{"compound": "tetragonal AlCoMn", "space_group": "I4mm", "method": "DFT (r2SCAN)", "volume of the unit cell (6 atoms) [Å³]": 77.28}